compound & symmetry & system & theory & remark & result & measured \\
\hline
Ba2Sr3Pd & No. 71 & -2.4% biaxial strain in (001), no Poisson relaxation & r²SCAN & - & average DOS within approximately ±0.2 eV of the Fermi level 0.851 states/eV per atom; E_strained − E_unstrained 6.727 meV per atom; average in-plane normal stress (+ tensile, − compressive) -0.939 GPa & - \\
NaBr(110)/BaSiO3(001) junction & - & - & r²SCAN+rVV10 & - & interface separation energy 0.462 J m-2; shortest film–substrate distance 2.22 angstrom; interfacial dipole shift 1.05 eV & - \\
LiBiPd2O4 & P4/nmm & at 300 K & r²SCAN & - & lattice thermal conductivity (kL) 13 W/mK; kL (no isotope scattering) 14 W/mK; phonon thermal conductivity κph in grains of size 100 nm 6.4 W/mK; lattice heat diffusivity 5.4 mm²/s; constant-volume heat capacity 2.46 MJ/(m³ K); Cv-weighted anharmonic phonon linewidth as % of frequency 0.77 & - \\
Nb2SeS & No. 25 & superlattice with 2/2 periodicity & SOGGA & - & volume per atom 16.0 Å^3/atom & - \\
SrYCuS3 & No. 63 & - & r²SCAN + spin-orbit coupling & - & spin-splitting energy ΔE (VB) 0.00 meV; k-linear spin-splitting coefficient of the valence band 0.00 eV Å; SOC-induced conduction-band spin splitting 0.00 meV; conduction-band spin-splitting constant α 0.00 eV Å & - \\
Rb2WO4 & No. 12 & Ta_W defect & HSE & further charges may be stable & (1+/1−) transition level above the valence band 1.93 eV; (1+/1−) transition level below the conduction band 4.24 eV & - \\
CaIrZn & No. 74 & - & r²SCAN & - & volume-normalized absorption cross section of a small nanosphere in water (400–700 nm) 22 μm²/μm³; volume-normalized absorption cross section of a small nanosphere in water (700–1350 nm) 6.0 μm²/μm³ & - \\
Zr2Ti5Ni2Al & No. 127 & - & r²SCAN & - & bare conduction-electron plasma energy Ep 2.91 eV; minimum unscreened plasma energy over polarizations 1.60 eV; energy of the lowest-lying plasmon 15.94 eV; plasmonic FOM (−Re ε/Im ε) at 633 nm 0.04; solar absorptance αs (opaque) 40 %; daylight transmission at 10 nm thickness 20 % & - \\
RbH2PO3 & No. 14 & Vac_O defect, site multiplicity 4, Wyckoff letter e, coordinates 0.33 0.13 0.76 & HSE & - & (2+/0) transition level above the valence band 3.05 eV; (2+/0) transition level below the conduction band 5.04 eV & - \\
Fr2RbNiF6 & No. 139 & - & HSE & - & calculated lowest direct bandgap 3.12 eV; calculated E_gap with SO coupling 3.06 eV & - \\
Y2WO6 & No. 136 & - & r²SCAN & - & theoretical density 6.24 g/cm^3; decomposition energy ΔEd (compound minus competing phases) 95 meV per atom; E_coh 6.92 eV/atom & Y2WO6 (P21/m): density 6630 kg/m³ \\
InGaBP3 & Cm & - & GGA-PBEsol & - & volume per atom 18.3 Å^3/atom & - \\
Ag2AuF & P4/mmm & - & r²SCAN & - & average Bader charge of Ag 0.46 e; average Bader charge of Au -0.17 e; average Bader charge of F -0.75 e & - \\
SrCu2Si & Cmcm & - & r²SCAN & - & EFG tensor eigenvalue Vzz for Sr -2.77 ×10²¹ V/m²; EFG asymmetry (Sr) 0.26; unsigned quadrupole coupling constant (QCC) of Sr 20.4 MHz; frequency of the uppermost Sr NQR line 3.38 MHz; EFG tensor eigenvalue Vzz for Si 0.61 ×10²¹ V/m²; EFG asymmetry (Si) 0.40 & - \\
Cu6GaO8 & No. 225 & - & HSE & - & max. abs. magnetic moment per Cu atom (within atomic spheres) 0.69 μB; max. abs. magnetic moment per O atom (within atomic spheres) 0.20 μB & - \\
Y5Ru4Pt & No. 123 & - & r²SCAN & - & ε″ (interband, 3 eV) 11; ε″ (interband, 5 eV) 9.4 & - \\
NbNi12Ge3 & P4/mmm & - & r²SCAN & - & real part of the relative permittivity at 633 nm -12; imaginary part of the dielectric constant at a wavelength of 633 nm 29 & - \\
Sr2YFe2GaO7 & No. 9 & - & r²SCAN+U & - & formation energy from the elements -2.59 eV/atom & - \\
EuMnBi2 & No. 139 & 151Eu Mössbauer effect & r²SCAN+rVV10 & - & Eu isomer shift relative to EuF3 -11.1 mm/s; Eu quadrupole coupling constant 1.25 mm/s; EFG tensor eigenvalue Vzz for Eu 0.99 ×10²¹ V/m²; EFG asymmetry (Eu) 0.10 & - \\
La3Ni2Cu2Ge2Si2 & No. 71 & - & r²SCAN & - & ρλ along the worst axis 24.5 ×10⁻¹⁶ Ω m² & - \\
La8FeIn2 & No. 12 & - & r²SCAN & With all its spins parallel, the crystal lies 6.3 meV per spin above this order in r2SCAN, which is far less than in the model. So its spins don't follow the model, and none of these values can be relied on & AFM ordering temperature (TN) 47 K; mean-field transition temperature TMF 113 K; Weiss temperature -41 K; magnon bandwidth 78 meV; largest spin-wave velocity 37 km s⁻¹; slowest magnon speed 22 km s⁻¹ & - \\
MgPd3In2 & No. 164 & - & r²SCAN & - & bare conduction-electron plasma energy Ep 7.60 eV; energy of the lowest-lying plasmon 11.59 eV; plasmonic FOM (−Re ε/Im ε) at 633 nm 2.5; solar absorptance αs (opaque) 26 %; daylight transmission at 10 nm thickness 65 %; bandwidth of hyperbolic dispersion 0.00 eV & - \\
K2Ga2As2O7 & No. 164 & - & r²SCAN & - & in-plane (ab) electron effective mass 2.4 mₑ; c-axis electron effective mass 1.1 mₑ & - \\
Bi3Co2NbO9 & No. 7 & - & r²SCAN+U & - & total magnetic moment per atom 0.00 μB per atom & - \\
Cs12NbIn6As9 & P-1 & - & r²SCAN+rVV10 & - & average Bader volume of Cs 38.5 Å³; average Bader volume of Nb 16.6 Å³; average Bader volume of In 30.5 Å³; average Bader volume of As 39.7 Å³ & - \\
Ba3Ag2Te4 & No. 12 & - & r²SCAN + spin-orbit coupling & - & undoped Seebeck coefficient α at 900 K (scattering rate ∝ DOS) -371 μV K⁻¹ & - \\
CaMg2Sb2 & P-3m1 & electrons & r²SCAN + spin-orbit coupling & The undoped crystal's own electrons and holes change the coefficient by 10 μV/K or more up to 10¹⁸ per cm³ at 900 K, and the second set's often at heavier doping and lower temperature too. Those values hang on the gap, and on giving electrons and holes the same relaxation time. r2SCAN usually makes a gap too narrow. HSE06 gives these bands a gap of 1.14 eV & Seebeck coefficient at 600 K and a carrier concentration of 1e+18 cm⁻³ -603 μV K⁻¹; Seebeck coefficient at 600 K and a carrier concentration of 1e+19 cm⁻³ -406 μV K⁻¹; Seebeck coefficient at 600 K and a carrier concentration of 1e+20 cm⁻³ -216 μV K⁻¹; Seebeck coefficient at 600 K and a carrier concentration of 1e+21 cm⁻³ -69 μV K⁻¹ & - \\
BaCo2Ga2 & No. 70 & - & r²SCAN & The state that began with all its spins parallel has lost its moments, and lies 53 meV per spin above this order in r2SCAN, which is far less than parallel spins do in the model. So its spins don't follow the model, and none of these values can be relied on & AFM ordering temperature (TN) 223 K; mean-field transition temperature TMF 442 K; Weiss temperature -742 K; magnon bandwidth 311 meV; largest spin-wave velocity 120 km s⁻¹ & - \\
LaY3In4O12 & Pm & - & r²SCAN & - & orientationally averaged electronic relative permittivity εr,∞ 4.293; long-wavelength index of refraction (isotropic average) 2.072 & - \\
CuV2S4 & No. 227 & - & r²SCAN & - & color coordinate L* 64; color coordinate a* -1; b* -6; colour coordinate C* (CIELAB) 6 & - \\
HfGeS3 & Pnma & - & r²SCAN+rVV10 and r²SCAN & - & conduction-band Fröhlich electron–phonon coupling constant 1.55; binding energy of the electron polaron 47 meV; electron polaron effective mass 1.0 mₑ; αh 1.57; hole-polaron binding energy Eb 49 meV; m_pol (holes) 1.3 mₑ & - \\
CrRuAl3 & Pm-3m & - & r²SCAN & - & total magnetic moment per atom 0.63 μB per atom & - \\